First-principles data

Task: estimate the r2SCAN+rVV10 result for monoclinic La<sub>4</sub>Pd<sub>2</sub>ThTe<sub>8</sub> [P2<sub>1</sub>].
Answer: cell volume 935.7 Å³ and number of atoms in the cell 30

Q: What does GGA-PBE give for orthorhombic Sc<sub>3</sub>RuC<sub>4</sub> [Immm]?
A: The cell volume is 185.4 Å³ and the number of formula units Z is 2.

Task: estimate the r2SCAN meta-GGA result for MgBi [P63/mmc].
Answer: cell volume 111.7 Å³ and number of atoms in the cell 4

Task: estimate the GGA-PBE result for cubic HgO [F-43m].
Answer: cell volume (8 atoms) 150.7 Å³

Task: estimate the PET-OMat-S (machine-learned potential) result for CaMoSe4 [I4_1/a, no. 88].
Answer: cell volume (Z = 4) 670.6 Å³ and volume per atom 27.94 Å³

Task: estimate the MACE-MPA-0 (machine-learned potential) result for tetragonal Pt<sub>8</sub>Cu [I4/mmm].
Answer: cell volume 274.9 Å³ and number of atoms in the cell 18

Task: estimate the r2SCAN meta-GGA result for orthorhombic Ni<sub>2</sub>Pt [Pnma].
Answer: cell volume (Z = 4) 148.0 Å³

Q: What does r2SCAN meta-GGA give for hexagonal ScAlB<sub>4</sub> [P6/mmm]?
A: The cell volume is 54.96 Å³ and the number of formula units Z is 1.

Q: What does r2SCAN meta-GGA give for trigonal CsScMo<sub>2</sub>O<sub>8</sub> [P-3m1]?
A: The cell volume is 238.6 Å³ and the number of formula units Z is 1.

Q: What does GGA-PBEsol give for MgTaIr2 [P4/mmm]?
A: The cell volume (4 atoms) is 61.74 Å³ and the volume per atom is 15.44 Å³.

Task: estimate the PET-MAD-S 1.6 (machine-learned potential) result for trigonal ordered Al<sub>0.5</sub>Ga<sub>0.5</sub>P [P3m1].
Answer: cell volume (8 atoms) 163.4 Å³ and volume per atom 20.42 Å³

Q: What does PET-OMAD-S (machine-learned potential) give for rhombohedral Cu<sub>3</sub>NbSe<sub>3</sub>Te [R3m]?
A: The cell volume (hexagonal axes, Z = 3) is 543.6 Å³.